First-principles data

SrCuS2 (space group P4/mmm) / PBEsol / lowest q = 0 optical phonon frequency ν$_{opt}$ (minus sign if imaginary): 66.51 cm^-1
monoclinic TiPd$_6$Zn$_5$ (space group P2/m) / r2SCAN (remark: metallic, and in good metals electrons carry most of the heat) / Pugh ratio (K/G): 2.78 / speed of longitudinal sound waves: 4.94 km s⁻¹ / transverse sound velocity: 2.43 km s⁻¹ / v$_m$: 2.73 km s⁻¹ / Θ$_D$: 336 K / lower limit of lattice thermal conductivity: 0.93 W/(m·K)
Hf8C3N4 (space group C2/m), Ge substituting for C (site 1 of 2), 1 in 6 / PBEsol / ΔE$_{sub}$: 4.09 eV
rhombohedral In$_6$Sn (space group R$\bar{3}$) / r2SCAN / distance between nearest indium atoms: 3.07 Å / distance between nearest tin atoms: 3.07 Å